Computed values

[r2SCAN meta-GGA] chalcopyrite silver gallium selenide (space group I-42d, tetragonal): unit cell volume (Z = 4) = 399.1 Å³
[GFN1-xTB (tight binding)] GaAl3As2PSb (space group Cm, monoclinic): unit cell volume (16 atoms) = 366.7 Å³, volume per atom = 22.92 Å³
[r2SCAN meta-GGA] Sc4Ir5In (space group P4/mmm, tetragonal): unit cell volume (10 atoms) = 165.9 Å³
[SevenNet-l3i5 (machine-learned potential)] Sc2CoGaGe (space group C2/m): unit cell volume = 348.7 Å³, number of atoms in the cell = 20, volume per atom = 17.44 Å³